compound & symmetry & method & remark & result \\
\hline
MnNi$_{5}$Ga$_{6}$ & Immm, no. 71 & PET-OMat-S (machine-learned potential) & not the ground state & cell volume V 298.3 Å³; number of formula units Z 2 \\
Na$_{4}$SrAs$_{2}$ & R$\bar{3}$m, no. 166 & mBEEF & - & cell volume V (hexagonal axes, Z = 3) 529.9 Å³; volume per atom 25.23 Å³ \\
tetragonal InTe & - & DFT (PBE) & - & cell volume V (16 atoms) 533.8 Å³; volume per atom 33.37 Å³ \\
CoNiCuSn & Pmmm, no. 47 & DFT-LDA & - & cell volume V (4 atoms) 49.49 Å³ \\
HfTiS4 & Pc & DFT (PBEsol) & - & cell volume V 215.9 Å³; number of formula units Z 2 \\
BaIn$_{2}$Ge$_{6}$As$_{2}$ & P$\bar{3}$m1, no. 164 & DFT (r2SCAN) & - & cell volume V (11 atoms) 287.2 Å³ \\
B1 NaH & - & DFT (r2SCAN) & - & cell volume V (Z = 4) 110.2 Å³ \\
low quartz (SiO$_{2}$) & - & MACE-MPA-0+D3(BJ) (machine-learned potential) & - & cell volume V 113.8 Å³; number of atoms in the cell 9 \\
Mg$_{2}$IrH$_{7}$ & R$\bar{3}$m, no. 166 & DFT (r2SCAN) & - & cell volume V (hexagonal axes, 30 atoms) 261.3 Å³; volume per atom 8.710 Å³ \\
ZrTi$_{2}$Zn$_{2}$Sn$_{2}$ & Fmmm, no. 69 & DFT-LDA & - & cell volume V 487.9 Å³; number of atoms in the cell 28 \\
Lu$_{2}$Mn$_{3}$Fe & R$\bar{3}$m, no. 166 & DFT (r2SCAN) & - & cell volume V (hexagonal axes, 18 atoms) 322.2 Å³; volume per atom 17.90 Å³ \\
MgAl2As2Se & Pmn21 & r2SCAN+rVV10 & - & cell volume V (36 atoms) 853.9 Å³; volume per atom 23.72 Å³ \\